First-principles data

Compound	Symmetry	Case	Method	Remark	Result
CsLiCN2	P2/c	self-trapped hole	r²SCAN	-	polaron stabilization energy 0.39 eV; level position above the VBM 1.11 eV; energy cost of the lattice distortion 0.72 eV
GeS2	I-42d	self-trapped hole	r²SCAN	no self-trapped carrier was found	polaron stabilization energy 0.00 eV
TbPtSb	F-43m	self-trapped electron	r²SCAN	no self-trapped carrier was found	polaron stabilization energy 0.00 eV
Ge₂P₂S₆	Pc, No. 7	small hole polaron	r²SCAN+rVV10	-	polaron stabilization energy 0.23 eV; level position above the VBM 0.96 eV; energy cost of the lattice distortion 0.73 eV
F₂O₃WZn	Cmcm, No. 63	small hole polaron	r²SCAN	-	polaron stabilization energy 1.04 eV; level position above the VBM 2.69 eV; energy cost of the lattice distortion 1.65 eV; migration barrier 0.11 eV
Li₂O₂Pd	Immm, No. 71	small hole polaron	r²SCAN	-	polaron stabilization energy 0.23 eV; level position above the VBM 0.63 eV; energy cost of the lattice distortion 0.40 eV
O₆RhSbSr₂	P2₁/c, No. 14	small hole polaron	r²SCAN	-	polaron stabilization energy 0.08 eV; level position above the VBM 0.37 eV; energy cost of the lattice distortion 0.29 eV
Bi₆O₁₈TeTi₃	P1, No. 1	electron trapped by its own lattice distortion	r²SCAN	-	polaron stabilization energy 0.41 eV; level position below the CBM 1.48 eV; energy cost of the lattice distortion 1.07 eV; migration barrier 0.41 eV
wurtz-stannite CdLi₂S₄Sn	-	electron trapped by its own lattice distortion	r²SCAN	no self-trapped carrier was found	polaron stabilization energy 0.00 eV